First-principles data

LiNaAs$_{2}$ (P2$_{1}$/c, no. 14) by an independent-particle absorption spectrum (r2SCAN, shifted to HSE06's gap) → photon energy at α = 1 × 10⁴ cm⁻¹ 1.30 eV, ε$_{∞}$ (IPA) 8.83, long-wavelength birefringence in the independent-particle approximation 0.362, index of refraction n(λ → ∞) at the independent-particle level 2.97, variation of the optical absorption onset with polarisation 0.48 eV, theoretical offset of the absorption edge above E$_{g}$ 0.23 eV
CsBr$_{4}$Cl (P2$_{1}$/m, no. 11) by r2SCAN+rVV10 with independent particles and HSE06's gap, where absorption reaches 1 per μm (remark: by direct transitions alone, 0.43 eV above the indirect gap) → photon energy at α = 1 × 10⁴ cm⁻¹ 3.37 eV
hexagonal trirubidium antimonide by r2SCAN with independent particles and r2SCAN's gap, where absorption reaches 1 per μm (remark: by direct transitions alone, 0.27 eV above the indirect gap) → photon energy at α = 1 × 10⁴ cm⁻¹ 0.72 eV
AlBi2Te2Br5 (P-1), gap: HSE06, wavelength: 589, thickness: 500 by r2SCAN+D4 with independent particles and HSE06's gap, where absorption reaches 1 per μm (remark: by direct transitions alone, 0.57 eV above the indirect gap) → photon energy at α = 1 × 10⁴ cm⁻¹ 2.04 eV
CdAgYP$_{2}$ (P3m1, no. 156), gap: HSE06, wavelength: 589, thickness: 500 by r2SCAN with independent particles and HSE06's gap, where absorption reaches 1 per μm (remark: by direct transitions alone, 0.29 eV above the indirect gap) → photon energy at α = 1 × 10⁴ cm⁻¹ 1.56 eV
CuMn$_{7}$Si$_{13}$ (Cc, no. 9), gap: own, wavelength: 2000, thickness: 500 by r2SCAN with independent particles and r2SCAN's gap, where absorption reaches 1 per μm (remark: by direct transitions alone, 0.21 eV above the indirect gap) → photon energy at α = 1 × 10⁴ cm⁻¹ 0.75 eV
AgGa3As2Se2 (P-4m2) by r2SCAN+rVV10 with independent particles and HSE06's gap, where absorption reaches 1 per μm → photon energy at α = 1 × 10⁴ cm⁻¹ 1.04 eV
Cd$_{3}$Zn$_{2}$P$_{2}$O$_{8}$ (P2$_{1}$/c, no. 14) by r2SCAN+rVV10 with independent particles and HSE06's gap, where absorption reaches 1 per μm (remark: by direct transitions alone, 0.34 eV above the indirect gap) → photon energy at α = 1 × 10⁴ cm⁻¹ 2.30 eV
BSeF (Amm2, no. 38) by r2SCAN+rVV10 with independent particles and HSE06's gap, where absorption reaches 1 per μm (remark: by direct transitions alone, 0.46 eV above the indirect gap) → photon energy at α = 1 × 10⁴ cm⁻¹ 3.39 eV
W$_{2}$O$_{3}$Cl$_{6}$ (Cmm2, no. 35) by an independent-particle absorption spectrum (r2SCAN+D4, shifted to HSE06's gap) (remark: by direct transitions alone, 0.08 eV above the indirect gap) → photon energy at α = 1 × 10⁴ cm⁻¹ 2.95 eV
Sn$_{2}$TeSe (R3m, no. 160) by r2SCAN with independent particles and G0W0's gap, where absorption reaches 1 per μm → photon energy at α = 1 × 10⁴ cm⁻¹ 0.17 eV
SrHI (strontium hydride iodide) (P4/nmm, no. 129), gap: HSE06, wavelength: 532, thickness: 500 by r2SCAN with independent particles and HSE06's gap, where absorption reaches 1 per μm (remark: by direct transitions alone, 0.78 eV above the indirect gap) → photon energy at α = 1 × 10⁴ cm⁻¹ 5.10 eV
CaIrO3-type aluminum(III) oxide (Cmcm, no. 63) by an independent-particle absorption spectrum (r2SCAN, shifted to HSE06's gap) → photon energy at α = 1 × 10⁴ cm⁻¹ 6.56 eV, ε$_{∞}$ (IPA) 3.13, long-wavelength birefringence in the independent-particle approximation 0.025, index of refraction n(λ → ∞) at the independent-particle level 1.77, Δn at 589 nm (for hν < direct E$_{g}$) 0.026, refractive index n at 589 nm (below the direct band gap) 1.78 [experiment: Al2O3 (amorphous): electronic permittivity 3.2; Al2O3 (sapphire, R-3c): size of the birefringence 0.008 (single crystal, at 1053 nm), refractive index 1.769 (at 589.3 nm, 293 K)]
NaRbBr$_{6}$ (P2/m, no. 10) by r2SCAN with independent particles and HSE06's gap, where absorption reaches 1 per μm (remark: by direct transitions alone, 0.15 eV above the indirect gap) → photon energy at α = 1 × 10⁴ cm⁻¹ 3.23 eV
CsSnCl$_{3}$ (caesium tin chloride) (Cmcm, no. 63) by r2SCAN+rVV10 with independent particles and HSE06's gap, where absorption reaches 1 per μm (remark: by direct transitions alone, 0.20 eV above the indirect gap) → photon energy at α = 1 × 10⁴ cm⁻¹ 3.19 eV
K$_{2}$S$_{2}$O$_{7}$ (potassium pyrosulphate) (C2/m, no. 12) by an independent-particle absorption spectrum (r2SCAN, shifted to HSE06's gap) (remark: by direct transitions alone, 0.56 eV above the indirect gap) → photon energy at α = 1 × 10⁴ cm⁻¹ 7.58 eV
BaHfS3 (Pnma) by r2SCAN with independent particles and HSE06's gap, where absorption reaches 1 per μm (remark: 0.84 eV above the gap) → photon energy at α = 1 × 10⁴ cm⁻¹ 2.51 eV
SnNa$_{2}$OTe (Immm, no. 71), gap: own, wavelength: 589, thickness: 500 by r2SCAN with independent particles and r2SCAN's gap, where absorption reaches 1 per μm (remark: 0.44 eV above the gap) → photon energy at α = 1 × 10⁴ cm⁻¹ 0.86 eV
Zn$_{2}$Ca$_{3}$As$_{2}$H$_{4}$ (R$\bar{3}$m, no. 166) by r2SCAN with independent particles and r2SCAN's gap, where absorption reaches 1 per μm (remark: by direct transitions alone, 1.51 eV above the indirect gap) → photon energy at α = 1 × 10⁴ cm⁻¹ 2.31 eV
Al$_{2}$Ga$_{2}$InSb$_{5}$ (R3m, no. 160) by r2SCAN+rVV10 with independent particles and r2SCAN+rVV10's gap, where absorption reaches 1 per μm → photon energy at α = 1 × 10⁴ cm⁻¹ 0.90 eV
BaCdSbH (P-3m1) by r2SCAN with independent particles and r2SCAN's gap, where absorption reaches 1 per μm → photon energy at α = 1 × 10⁴ cm⁻¹ 1.18 eV
CuRbO (I4/mmm, no. 139) by an independent-particle absorption spectrum (r2SCAN, shifted to HSE06's gap) (remark: 0.34 eV above the gap) → photon energy at α = 1 × 10⁴ cm⁻¹ 3.10 eV
K2SrP6 (P6/mmm) by r2SCAN+rVV10 with independent particles and HSE06's gap, where absorption reaches 1 per μm (remark: by direct transitions alone, 1.16 eV above the indirect gap) → photon energy at α = 1 × 10⁴ cm⁻¹ 2.44 eV
K$_{3}$P (tripotassium phosphide) (P6$_{3}$/mmc, no. 194), gap: G0W0, wavelength: 589, thickness: 500 by r2SCAN+rVV10 with independent particles and G0W0's gap, where absorption reaches 1 per μm (remark: by direct transitions alone, 0.11 eV above the indirect gap) → photon energy at α = 1 × 10⁴ cm⁻¹ 1.21 eV
Si$_{10}$N$_{13}$ (P$\bar{6}$, no. 174) by r2SCAN+rVV10 with independent particles and HSE06's gap, where absorption reaches 1 per μm (remark: by direct transitions alone, 0.30 eV above the indirect gap) → photon energy at α = 1 × 10⁴ cm⁻¹ 5.60 eV
Rb$_{2}$TeSe$_{4}$ (C2/m, no. 12), gap: G0W0, wavelength: 589, thickness: 500 by r2SCAN+rVV10 with independent particles and G0W0's gap, where absorption reaches 1 per μm (remark: by direct transitions alone, 0.12 eV above the indirect gap) → photon energy at α = 1 × 10⁴ cm⁻¹ 2.09 eV
Cs$_{2}$As$_{3}$ (Fmmm, no. 69) by r2SCAN+rVV10 with independent particles and HSE06's gap, where absorption reaches 1 per μm (remark: by direct transitions alone, 0.41 eV above the indirect gap) → photon energy at α = 1 × 10⁴ cm⁻¹ 1.32 eV
Mg$_{3}$SbAs (R$\bar{3}$, no. 148) by r2SCAN with independent particles and r2SCAN's gap, where absorption reaches 1 per μm → photon energy at α = 1 × 10⁴ cm⁻¹ 1.64 eV